Simulation summary

crystal & space group & case & theory & result & expt. \\
\hline
As$_4$Mg$_2$SiSn & I-4 & (101) slab, outermost layer a half layer of Mg, subsurface As and Sn and, on the other side, outermost layer a half layer of Mg, subsurface As and Mg & r2SCAN+rVV10 & average surface energy of the two slab faces 1.02 J m-2; mean direction-averaged surface stress (tensile positive) 0.9 N/m & - \\
As$_3$W$_2$ & C2/m & (20-1) slab, outermost layer As, subsurface W and, on the other side, outermost layer As, subsurface As & DFT (r2SCAN) & average surface energy of the two slab faces 1.41 J m-2; mean direction-averaged surface stress (tensile positive) 1.4 N/m & - \\
Ca$_2$FeO$_6$Pt & P2$_1$/c & (001) slab, outermost layer Ca$_2$O$_2$, subsurface 2 O and, on the other side, outermost layer 2 O, subsurface FePt & DFT (r2SCAN) & average surface energy of the two slab faces 1.26 J m-2; mean direction-averaged surface stress (tensile positive) 2.4 N/m & - \\
Al$_3$FeGe$_2$La$_3$ & P-62m & (11-20) slab, outermost layer Al, subsurface 2 La and, on the other side, outermost layer 2 Al, subsurface FeGe$_2$ & DFT (r2SCAN) & average surface energy of the two slab faces 1.08 J m-2; mean direction-averaged surface stress (tensile positive) 0.5 N/m & - \\
half-Heusler CoSnTa & - & (311) slab, outermost layer Sn, subsurface Ta and, on the other side, outermost layer Co, subsurface Ta & DFT (r2SCAN) & average surface energy of the two slab faces 2.78 J m-2; mean direction-averaged surface stress (tensile positive) 1.6 N/m & - \\
C$_4$H$_8$CuN$_4$O$_8$ & C2/c & (110) slab, outermost layer O, subsurface H and, on the other side, outermost layer 2 H, subsurface O & r2SCAN+rVV10 & average surface energy of the two slab faces 0.32 J m-2; mean direction-averaged surface stress (tensile positive) 0.2 N/m & - \\
Ba2YTaO6 & Fm-3m & (100) surface, ending in O over 2 Ba and, on the other side, ending in YTaO4 over O & DFT (r2SCAN) & average surface energy of the two slab faces 1.13 J m-2; occupied surface-state energy referenced to the valence band top 0.66 eV; mean direction-averaged surface stress (tensile positive) 1.6 N/m & - \\
A-site-ordered perovskite Al$_4$Mn$_3$O$_{12}$Y & - & (110) slab, outermost layer 2 O, subsurface O & r2SCAN+U & average surface energy of the two slab faces 1.66 J m-2; occupied surface-state energy referenced to the valence band top 0.69 eV; energy separation of unfilled surface states below the conduction-band bottom 1.06 eV; mean direction-averaged surface stress (tensile positive) 3.2 N/m & - \\
Ag$_2$HgS$_2$Se$_2$Si & C2 & (110) slab, outermost layer a half layer of Hg, subsurface Se and, on the other side, outermost layer a half layer of Hg, subsurface S & DFT (r2SCAN) & average surface energy of the two slab faces 0.30 J m-2; mean direction-averaged surface stress (tensile positive) -0.1 N/m & - \\
Mg6MnO8 & Fm-3m & (100) surface, ending in O over Mg4O2 and, on the other side, ending in Mg2MnO4 over O & r2SCAN+U & average surface energy of the two slab faces 1.15 J m-2; occupied surface-state energy referenced to the valence band top 0.39 eV; energy separation of unfilled surface states below the conduction-band bottom 0.71 eV; mean direction-averaged surface stress (tensile positive) 2.4 N/m & - \\
ordered Hf$_{0.5}$Zr$_{1.5}$Ga & Fmm2 & (010) slab, outermost layer HfZr, subsurface Zr and, on the other side, outermost layer Zr, subsurface 2 Ga & DFT (r2SCAN) & average surface energy of the two slab faces 2.05 J m-2; mean direction-averaged surface stress (tensile positive) 1.6 N/m & - \\
ordered Ge$_{0.3125}$Si$_{0.6875}$ & P1 & (001) slab, outermost layer Ge, subsurface Si, Ge and Ge and, on the other side, outermost layer Si, subsurface Ge, Si and Ge & DFT (r2SCAN) & average surface energy of the two slab faces 1.48 J m-2; mean direction-averaged surface stress (tensile positive) 1.7 N/m & - \\
B$_2$Ir$_5$Mg$_2$Ti & P4/mbm & (100) slab, outermost layer Mg, subsurface Ir and, on the other side, outermost layer B, subsurface Ir & DFT (r2SCAN) & average surface energy of the two slab faces 2.36 J m-2; mean direction-averaged surface stress (tensile positive) 1.3 N/m & - \\
BiPdSe & P213 & (111) surface, ending in half a plane of Se over 3 Bi and, on the other side, ending in half a plane of Se over Bi & DFT (r2SCAN) & average surface energy of the two slab faces 0.71 J m-2; mean direction-averaged surface stress (tensile positive) 1.1 N/m & - \\
Ge5AsTe4 & I4/mmm & (103) surface, ending in Ge over Te and Ge and, on the other side, ending in Te over Ge & r2SCAN+rVV10 & average surface energy of the two slab faces 0.38 J m-2; mean direction-averaged surface stress (tensile positive) 1.1 N/m & - \\
AlCo$_2$U$_2$ & P4/mbm & (110) slab, outermost layer U, subsurface 2 Al and, on the other side, outermost layer Co, subsurface U$_2$Co$_2$ & DFT (r2SCAN) & average surface energy of the two slab faces 1.69 J m-2; mean direction-averaged surface stress (tensile positive) 1.4 N/m & - \\
Ga$_2$Ir$_4$MgZn & P4/mmm & (001) slab, outermost layer MgGa, subsurface 2 Ir and, on the other side, outermost layer 2 Ir, subsurface ZnGa & DFT (r2SCAN) & average surface energy of the two slab faces 2.47 J m-2; mean direction-averaged surface stress (tensile positive) 1.3 N/m & - \\
Sr2CaPd4Sb3 & P-4m2 & (001) surface, ending in half a plane of Pd over Sr and, on the other side, ending in half a plane of Pd over CaSb & DFT (r2SCAN) & average surface energy of the two slab faces 0.72 J m-2; mean direction-averaged surface stress (tensile positive) 0.1 N/m & - \\
Al8Cu4Er & I4/mmm, no. 139 & (1 1 0) surface plane, 2 Al termination above 2 Al and 2 Cu and, on the other side, ErCu2 termination above 2 Al & DFT (r2SCAN) & average surface energy of the two slab faces 1.50 J m-2; mean direction-averaged surface stress (tensile positive) 1.6 N/m & - \\
NbO$_4$Ru & I4$_1$md & (101) slab, outermost layer a half layer of Ru, subsurface O & DFT (r2SCAN) & average surface energy of the two slab faces 1.67 J m-2; mean direction-averaged surface stress (tensile positive) 0.3 N/m & - \\
Al8Fe4Nd & I4/mmm, no. 139 & (1 0 0) surface plane, NdAl4 termination above Al and, on the other side, Al termination above Al and 4 Fe & DFT (r2SCAN) & average surface energy of the two slab faces 1.56 J m-2; mean direction-averaged surface stress (tensile positive) 1.3 N/m & - \\
GaIrS & Pmn2$_1$ & (011) slab, outermost layer a half layer of Ga, subsurface S and, on the other side, outermost layer a half layer of Ga, subsurface S and Ir & DFT (r2SCAN) & average surface energy of the two slab faces 1.41 J m-2; mean direction-averaged surface stress (tensile positive) 0.2 N/m & - \\
SiO$_2$ (silica) & I-43m & (111) slab, outermost layer a half layer of O, subsurface O and, on the other side, outermost layer a half layer of O, subsurface Si$_2$O & DFT (r2SCAN) & average surface energy of the two slab faces 1.12 J m-2; occupied surface-state energy referenced to the valence band top 3.67 eV; energy separation of unfilled surface states below the conduction-band bottom 1.52 eV; mean direction-averaged surface stress (tensile positive) 0.2 N/m & SiO2 (amorphous): mean surface energy 0.26 J/m² (siloxane (Si-O-Si) surface) \\
AgBiCa & P6$_3$mc & (10-12) slab, outermost layer a half layer of Ag, subsurface Bi and 2 Ca and, on the other side, outermost layer a half layer of Ag, subsurface Bi & r2SCAN+rVV10 & average surface energy of the two slab faces 0.81 J m-2; mean direction-averaged surface stress (tensile positive) 0.3 N/m & - \\